potassium zirconium sulfide KZr2S2 (P-3m1) by r2SCAN → unit-cell volume (5 atoms) 114.2 Å³
PbAg7P3S12 (P21/c) by vdW-DF3-opt2 → cell volume V 1956 Å³, number of atoms in the cell 92
half-Heusler ZnNiSb by LDA → volume of the unit cell 193.2 Å³, number of atoms in the cell 12, volume per atom 16.10 Å³
Li4CuNCl2 (Immm) by PBEsol → unit cell volume (16 atoms) 245.1 Å³
indium gallium antimonide InGaSb2 (P3m1) by PET-OMat-S (machine-learned potential) → volume of the conventional unit cell (4 atoms) 133.4 Å³
barium aluminum molybdenum oxide Ba3Al2MoO9 (P-3m1) by B3LYP+SOC → unit cell volume 190.3 Å³, number of atoms in the cell 15
Co3NiV2Si6 (Fmm2) by PBEsol → unit cell volume 616.3 Å³, number of atoms in the cell 48
intermetallic Lu5In3 (P63/mcm) by PBE+D3 → unit cell volume 419.7 Å³, number of formula units Z 2
cadmium titanium oxide CdTiO3 (R3c) by PBEsol → volume of the unit cell (hexagonal axes) 336.0 Å³, number of formula units Z 6
CdBrCl (P63mc) by r2SCAN+rVV10 → unit cell volume (Z = 2) 160.2 Å³
cubic Ag2O (Pn-3m) by PBE+D3 → unit cell volume 112.3 Å³, number of formula units Z 2
La2IrPt3Si4 (P-4m2) by r2SCAN → unit cell volume (10 atoms) 180.1 Å³
intermetallic Pd3Pt3Ag2 (P2/m) by r2SCAN → conventional cell volume (8 atoms) 124.0 Å³
Li2ThBi2 (P-3m1) by HSE06 → volume of the conventional unit cell 140.9 Å³, number of atoms in the cell 5
silver tin arsenide Ag3Sn6As (Pmc21) by r2SCAN → unit cell volume (Z = 4) 962.0 Å³
nickel aluminum silicide Ni9Al2Si (P4/mmm) by MACE-MPA-0 (machine-learned potential) → unit cell volume (Z = 1) 133.4 Å³
PbSnZnCdAs4 (I-4) by PET-MAD-S 1.6 (machine-learned potential) → conventional cell volume (Z = 2) 439.7 Å³
intermetallic Pd5Mg (Cmmm) by r2SCAN → unit cell volume (12 atoms) 180.6 Å³
NbHf2O5N (Cc) by HSE06 → unit cell volume (36 atoms) 407.5 Å³
manganese zinc telluride Mn3ZnTe4 (P-43m) by PBEsol → conventional cell volume 237.8 Å³, number of formula units Z 1
Zn2NbAsO7 (C2/m) by SevenNet-l3i5 (machine-learned potential) → unit cell volume (44 atoms) 588.0 Å³
In3AlP2As2 (P3m1) by r2SCAN → volume of the unit cell 205.3 Å³, number of formula units Z 1
Sr3Fe2O5 (Immm) by r2SCAN → unit cell volume (Z = 2) 289.0 Å³, volume per atom 14.45 Å³
chalcopyrite CdGeP2 (I-42d) by r2SCAN → volume of the unit cell 359.0 Å³, number of atoms in the cell 16